With r2SCAN+U, we obtain for Ag4Mn3O8 (space group R32) a unit cell volume (hexagonal axes, Z = 12) of 2119 Å³ and a volume per atom of 11.77 Å³.

With r2SCAN meta-GGA, we obtain for PdF4 (palladium tetrafluoride) (space group No. 64) a volume of the unit cell (Z = 4) of 245.8 Å³ and a volume per atom of 12.29 Å³.

With HSE06 hybrid DFT, we obtain for Ca2Co3Cu (space group No. 166) a cell volume V (hexagonal axes, Z = 3) of 320.5 Å³.

With DFT (PBEsol), we obtain for W2MoO9 (space group No. 65) a cell volume V (Z = 2) of 360.5 Å³.

Calculations on Co2Si-type dinickel germanide with DFT (PBE) yield a unit cell volume (12 atoms) of 144.0 Å³.

Calculations on MgIn5Ga (space group No. 123) with r2SCAN meta-GGA yield a unit cell volume of 173.7 Å³ and a number of atoms in the cell of 7.

With r2SCAN+D3(BJ)-ATM, we obtain for C11H15AgCl2N2O2 (space group No. 1) a unit cell volume of 327.9 Å³ and a number of formula units Z of 1.

With DFT (PBEsol), we obtain for Mg3Pt2Au (space group No. 123) a volume of the conventional unit cell (Z = 1) of 95.83 Å³.

Calculations on Fe2Co5Ni5 (space group No. 12) with DFT (PBEsol) yield a cell volume (Z = 2) of 252.7 Å³.

With DFT (PBEsol), we obtain for DyPdCu3Au (space group R3m) a cell volume V (hexagonal axes, Z = 3) of 275.1 Å³ and a volume per atom of 15.28 Å³.

With DFT (PBEsol), we obtain for CrFe4Rh (space group No. 216) (remark: doubtful) a cell volume (Z = 4) of 275.8 Å³.

With r2SCAN meta-GGA, we obtain for YAuSiH (space group No. 164) a cell volume V of 125.0 Å³ and a number of atoms in the cell of 8.

Calculations on Mg2ZrTiNi4Bi4 (space group No. 82) with HSE06 hybrid DFT yield a unit cell volume of 463.1 Å³ and a number of atoms in the cell of 24.

Calculations on Li2MgSnS4 (space group No. 10) with PET-OMat-S (machine-learned potential) yield a cell volume V of 146.6 Å³, a number of formula units Z of 1 and a volume per atom of 18.33 Å³.

Calculations on Ti2Co (space group No. 227) with r2SCAN meta-GGA yield a unit cell volume of 1402 Å³ and a number of formula units Z of 32.

With HSEsol, we obtain for gamma-Sr2GeSe4 a unit cell volume of 793.2 Å³ and a number of atoms in the cell of 28.

Calculations on ScTe (scandium monotelluride) (space group No. 187) with r2SCAN meta-GGA yield a unit cell volume (Z = 1) of 50.96 Å³.

Calculations on W2AlNi (space group No. 25) with MACE-MPA-0 (machine-learned potential) yield a cell volume V of 56.76 Å³ and a number of formula units Z of 1.

With HSE06+D3(BJ), we obtain for TiZrTaS6 (space group No. 156) a unit cell volume (9 atoms) of 170.8 Å³ and a volume per atom of 18.97 Å³.

Calculations on TiTaO4 (space group Cmm2) with r2SCAN meta-GGA yield a unit-cell volume (36 atoms) of 406.1 Å³.

With DFT (PBEsol), we obtain for WSi5C6 (space group No. 21) a unit cell volume of 260.9 Å³, a number of formula units Z of 2 and a volume per atom of 10.87 Å³.

Calculations on Al5P2AsSb2 (space group No. 119) with r2SCAN meta-GGA yield a volume of the unit cell (20 atoms) of 486.0 Å³ and a volume per atom of 24.30 Å³.

With r2SCAN+D4, we obtain for NbO2I (space group No. 11) a volume of the conventional unit cell of 156.6 Å³ and a number of formula units Z of 2.

With SevenNet-0 (machine-learned potential), we obtain for Mg4Zr4NiPd7 (space group Cm) a unit-cell volume (Z = 2) of 579.0 Å³.

With PET-MAD-S 1.6 (machine-learned potential), we obtain for half-Heusler titanium cobalt antimonide a unit cell volume of 199.8 Å³ and a number of formula units Z of 4.

Calculations on ZrAgZn (space group No. 187) with DFT-LDA yield a unit cell volume of 49.66 Å³, a number of formula units Z of 1 and a volume per atom of 16.55 Å³.

With WC, we obtain for NaBiS2 (space group R3m) a volume of the conventional unit cell (hexagonal axes) of 288.3 Å³ and a number of formula units Z of 3.

Calculations on Fe2InO4 (space group No. 8) with r2SCAN+U yield a unit cell volume of 331.2 Å³ and a number of formula units Z of 4.

With r2SCAN meta-GGA, we obtain for Cu2NiSi (space group No. 119) a unit-cell volume of 89.04 Å³ and a number of atoms in the cell of 8.

With r2SCAN+rVV10, we obtain for HfNbW2N4 (space group No. 156) a unit-cell volume of 84.39 Å³ and a number of formula units Z of 1.

Calculations on SbP3 (space group No. 146) with r2SCAN meta-GGA yield a volume of the unit cell (hexagonal axes, 12 atoms) of 276.4 Å³.

With r2SCAN meta-GGA, we obtain for Sc5As4Se (space group No. 87) a cell volume of 411.0 Å³ and a number of atoms in the cell of 20.